{"formula": "TlSe-type TlInS2", "sg": "I4/mcm", "xc": "DFT (r2SCAN)", "unit-cell volume [Å³]": 418.3, "number of formula units Z": 4, "volume per atom [Å³]": 26.14}
{"formula": "Mg-Ni-Au compound Mg₂NiAu", "sg": "#225", "xc": "revTPSS", "cell volume (Z = 4) [Å³]": 248.3, "volume per atom [Å³]": 15.52}
{"formula": "Co-Cu compound CoCu", "sg": "#65", "xc": "DFT (PBEsol)", "unit cell volume [Å³]": 43.87, "number of atoms in the cell": 4}
{"formula": "potassium mercury tin oxide K₂HgSnO₄", "sg": "#5", "xc": "DFT (r2SCAN)", "cell volume [Å³]": 282.7, "number of atoms in the cell": 16, "volume per atom [Å³]": 17.67}